silver ruthenium fluoride (AgRuF$_5$) (space group C2/c); DFT-r2SCAN; electron effective mass along c 15 m_0
Br$_3$La$_5$O$_{10}$Te$_2$ (space group C2/m); DFT-r2SCAN; effective mass of electrons along the crystallographic b axis 0.54 m_0; effective electron mass at 2° to the ab-plane normal 2.3 m_0
strontium ytterbium tantalum oxide (Sr$_2$YbTaO$_6$) (space group P2$_1$/c); DFT-r2SCAN; effective electron mass along c* 28 m_0
IS$_8$Si$_2$Tb$_3$ (space group C2/c); DFT-r2SCAN; electron effective mass at 7° from [10−1] 0.83 m_0; effective mass of electrons along the crystallographic b axis 2.0 m_0; electron effective mass at 16° from [101] 2.5 m_0